MACE-MPA-0 (machine-learned potential) gives InGaN$_{2}$ (space group Cm) a cell volume of 330.4 Å³ and a number of formula units Z of 6.